r2SCAN meta-GGA predicts that ScTiCo4 (F-43m) has a wavelength (dip in reflectance) of 470 nm and a reflectance (dip in reflectance) of 56 %.